First-principles data

Calculations on C6H5Cl3Se in P-1 with r2SCAN+rVV10 yield an energy above hull of 180 meV/atom, a cohesive energy of 4.42 eV/atom and a density of 2.16 g/cm³.
With r2SCAN meta-GGA, we obtain for BaHfN2 in I-42d an energy above hull of 68 meV/atom, a cohesive energy of 6.00 eV/atom, a density of 7.46 g/cm³ and a formation energy with spin-orbit coupling of -1.508 eV/atom.
Calculations on LaZnInS3 in Pnma with r2SCAN meta-GGA yield an energy above hull of 100 meV/atom, a cohesive energy of 4.17 eV/atom and a density of 4.74 g/cm³.
With r2SCAN+rVV10, we obtain for tungsten difluoride dioxide in Pmc21 an energy above hull of 60 meV/atom, a cohesive energy of 5.75 eV/atom, a density of 4.39 g/cm³ and a formation energy with spin-orbit coupling of -2.569 eV/atom.
Calculations on GeSbF5 in P1 with r2SCAN+rVV10 yield an energy above hull of 35 meV/atom, a cohesive energy of 3.96 eV/atom, a density of 4.33 g/cm³ and a formation energy with spin-orbit coupling of -2.345 eV/atom.
Calculations on Cs5TlI6 in C2/m with r2SCAN+rVV10 yield an energy above hull of 47 meV/atom, a cohesive energy of 2.82 eV/atom, a density of 4.20 g/cm³ and a formation energy with spin-orbit coupling of -1.551 eV/atom.
With r2SCAN+rVV10, we obtain for KInSnCl4 in I4mm an energy above hull of 145 meV/atom, a cohesive energy of 3.13 eV/atom, a density of 2.94 g/cm³ and a formation energy with spin-orbit coupling of -1.366 eV/atom.
Calculations on silica in Imma with r2SCAN meta-GGA yield an energy above hull of 25 meV/atom, a cohesive energy of 6.45 eV/atom and a density of 1.67 g/cm³. When SiO2 (amorphous, fused quartz) is measured, the density is 2200 kg/m³ (298 K). When SiO2 (α) is measured, the cohesive energy is 1851 kJ/mol (0 K, from formation enthalpies).
With r2SCAN+rVV10, we obtain for Rb2KLaBr6 in P21/c an energy above hull of 43 meV/atom, a cohesive energy of 3.68 eV/atom and a density of 3.59 g/cm³.
Calculations on Gd(OH)2I in P21/m with r2SCAN+rVV10 yield an energy above hull of 0.0 meV/atom, a cohesive energy of 4.73 eV/atom, a density of 6.14 g/cm³ and a formation energy with spin-orbit coupling of -2.041 eV/atom.
Calculations on Ca8Sb4H2O in I4/mmm with r2SCAN meta-GGA yield an energy above hull of 14 meV/atom, a cohesive energy of 3.72 eV/atom, a density of 3.78 g/cm³ and a formation energy with spin-orbit coupling of -1.427 eV/atom.
Calculations on Ca2LaNbO6 in R3 with r2SCAN meta-GGA yield an energy above hull of 60 meV/atom, a cohesive energy of 6.46 eV/atom and a density of 4.71 g/cm³.
Calculations on InNbF6 in R-3m with r2SCAN meta-GGA yield an energy above hull of 10 meV/atom, a cohesive energy of 4.78 eV/atom and a density of 3.97 g/cm³.
With r2SCAN+rVV10, we obtain for Zn4TeSe3 in R3m an energy above hull of 23 meV/atom, a cohesive energy of 2.90 eV/atom, a density of 5.46 g/cm³ and a formation energy with spin-orbit coupling of -0.728 eV/atom.
With r2SCAN+rVV10, we obtain for C15H13NO3 in P-1 an energy above hull of 206 meV/atom, a cohesive energy of 5.16 eV/atom and a density of 1.49 g/cm³.
Calculations on Li-natrolite (Li2Al2Si3O10·2H2O) with r2SCAN meta-GGA yield an energy above hull of 16 meV/atom, a cohesive energy of 5.45 eV/atom and a density of 2.19 g/cm³.
Calculations on C6H10Cu2N20 in P21/c with r2SCAN+rVV10 yield an energy above hull of 403 meV/atom, a cohesive energy of 4.33 eV/atom and a density of 2.08 g/cm³.
With r2SCAN meta-GGA, we obtain for Na5ReO6 in C2/m an energy above hull of 0.0 meV/atom, a cohesive energy of 4.41 eV/atom, a density of 4.65 g/cm³ and a formation energy with spin-orbit coupling of -1.906 eV/atom.
With r2SCAN+rVV10, we obtain for CsHgNbCl6 in P312 an energy above hull of 124 meV/atom, a cohesive energy of 3.32 eV/atom, a density of 3.34 g/cm³ and a formation energy with spin-orbit coupling of -1.518 eV/atom.
With r2SCAN+rVV10, we obtain for C14H14CuN8O12 in P-1 an energy above hull of 437 meV/atom, a cohesive energy of 4.71 eV/atom and a density of 1.98 g/cm³.
With r2SCAN+rVV10, we obtain for C14H24LiP in P-1 an energy above hull of 101 meV/atom, a cohesive energy of 4.35 eV/atom and a density of 1.13 g/cm³.
With r2SCAN+U, we obtain for K2PuI4Br2 in C2/m an energy above hull of 64 meV/atom and a density of 4.34 g/cm³.
Calculations on Y3BiO3 in C2/m with r2SCAN meta-GGA yield an energy above hull of 36 meV/atom, a cohesive energy of 6.36 eV/atom, a density of 6.59 g/cm³ and a formation energy with spin-orbit coupling of -3.042 eV/atom.
Calculations on Al5C3N in P63/mmc with r2SCAN meta-GGA yield an energy above hull of 47 meV/atom, a cohesive energy of 5.55 eV/atom and a density of 3.08 g/cm³. In experiments on Al5C3N (P63mc), the density is 3.039 g/cm³ (X-ray density, X-ray diffraction).
With r2SCAN meta-GGA, we obtain for Sr2NiH5 in I4mm an energy above hull of 18 meV/atom, a cohesive energy of 3.02 eV/atom and a density of 3.85 g/cm³.
With r2SCAN+U, we obtain for AgCuNiF6 in P-31c an energy above hull of 17 meV/atom and a density of 4.98 g/cm³.
With r2SCAN+U, we obtain for cubic SrVO3 an energy above hull of 12 meV/atom and a density of 5.45 g/cm³.
Calculations on rubidium hexafluoroarsenate in R-3 with r2SCAN meta-GGA yield an energy above hull of 0.0 meV/atom, a cohesive energy of 3.77 eV/atom and a density of 3.79 g/cm³.
Calculations on CaGd4ON4 in I4/m with r2SCAN meta-GGA yield an energy above hull of 36 meV/atom, a cohesive energy of 6.05 eV/atom and a density of 8.10 g/cm³.
With r2SCAN+rVV10, we obtain for Ca2SnBr6 in P-31m an energy above hull of 14 meV/atom, a cohesive energy of 3.66 eV/atom, a density of 3.82 g/cm³ and a formation energy with spin-orbit coupling of -1.789 eV/atom.
With r2SCAN+rVV10, we obtain for Cs2Tm2HfTe6 in C2/m (remark: 4f levels left out) an energy above hull of 7 meV/atom, a density of 5.98 g/cm³ and a formation energy with spin-orbit coupling of -1.434 eV/atom.
Calculations on hydrochlorothiazide form I (C7H8ClN3O4S2) with r2SCAN+rVV10 yield an energy above hull of 282 meV/atom, a cohesive energy of 4.57 eV/atom and a density of 1.75 g/cm³.